Simulation summary

Crystal & Space group & Functional & Result & experimental value \\
\hline
Er$_{2}$CBi & P6$_{3}$/mmc & PBEsol, quasi-harmonic to first order, at constant pressure, with the electrons' part, if any & constant-pressure heat capacity at 300 K calculated with PBEsol 93.6 J/(mol K) & - \\
NaCl & - & PBE & linear CTE α$_{avg}$ (300 K) 41.71 ×10⁻⁶ K⁻¹; Grüneisen γ(300 K) 1.720; Cp (300 K) 51.14 J/(mol K); third-law entropy at 298.15 K 74.46 J/(mol K) & linear thermal expansion coefficient 40 10⁻⁶/K (halite, 273 to 373 K), Grüneisen parameter 1.6, heat capacity 49.8 J/(mol K) (rock salt, 273 K), standard entropy 72.5 J/(mol K) (halite, 298 K) \\